Simulation summary

1. Ba2C6CaN6O6 [R-3], gap: HSE06, wavelength: 193, period: 100, width: 30, height: 150: an index that was given by hand (remark: with an index that was given by hand) wire-grid extinction ratio (ER) at λ = 193 nm 15.3 dB, transmission of the wire grid at 193 nm 42 %, n (film, λ = 193 nm) 2.39, k_film(193 nm) 0.48
2. Ag2S3Si [Cmc21]: Meep, on r²SCAN with the gap of HSE06 wire-grid extinction ratio (ER) at λ = 193 nm 34.9 dB, transmission of the wire grid at 193 nm 25 %